Calculated properties

formula & symmetry & case & functional & result \\
\hline
CsCl-type RhIn & Pm-3m & (111) slab, terminated by a half layer of Rh over In & r²SCAN & outer atoms move out from slab middle (Rh) -0.35 Å \\
trigonal CsP₃O₈ & P-3 & - & r²SCAN shifted to the HSE06 gap & onset of direct absorption at 1 per μm 7.89 eV; computed onset above band gap 0.70 eV; onset of direct absorption at 10 per μm 8.19 eV; direct absorption at 589 nm 0.00 per μm; efficiency of an ideal solar cell 0.5 μm thick by direct absorption 0.0 % \\
trigonal CsNpAu₂Sb₂ & P-3m1 & - & r²SCAN+rVV10 & site moments (Np) 3.85 μB \\
cubic TlNbF₆ & Fm-3m & - & r²SCAN & volume 26.1 Å³/atom \\